Computed values

Compound & Space group & Theory & Remark & Result \\
\hline
yttrium aluminum nitride YAl3N4 & No. 221 & PBE & - & unit-cell volume (Z = 1) 84.28 Å³ \\
HfSi & P63/mmc & PET-OMat-S (machine-learned potential) & - & unit cell volume (Z = 2) 96.09 Å³ \\
aluminum trifluoride & No. 221 & PBEsol & - & volume of the conventional unit cell (4 atoms) 46.96 Å³; volume per atom 11.74 Å³ \\
MnFeCoNi & R3m & PET-OMat-S (machine-learned potential) & - & unit-cell volume (hexagonal axes) 128.5 Å³; number of formula units Z 3 \\
Zn4STe3 & No. 160 & HSE06 & - & unit cell volume (hexagonal axes, 24 atoms) 640.2 Å³ \\
Si8Se3S & No. 8 & BEEF-vdW & - & unit cell volume 578.5 Å³; number of formula units Z 2; volume per atom 24.10 Å³ \\
GeBiSbSe4 & No. 119 & PBE & - & unit-cell volume 382.6 Å³; number of formula units Z 2 \\
C4H4TlI3N2 & No. 2 & r²SCAN+D3(BJ) & - & conventional cell volume (28 atoms) 580.8 Å³; volume per atom 20.74 Å³ \\
HgCr2Se4 & Fd-3m & PBE0 & - & conventional cell volume 1267 Å³; number of atoms in the cell 56; volume per atom 22.62 Å³ \\
LaMgCu2Al intermetallic & No. 119 & r2SCAN & - & unit-cell volume 197.9 Å³; number of formula units Z 2 \\
VRuCu2 intermetallic & No. 123 & LDA & - & unit cell volume 47.63 Å³; number of atoms in the cell 4 \\
RuF2I2 & Cmmm & rVV10 & not the ground state & conventional cell volume 214.1 Å³; number of formula units Z 2 \\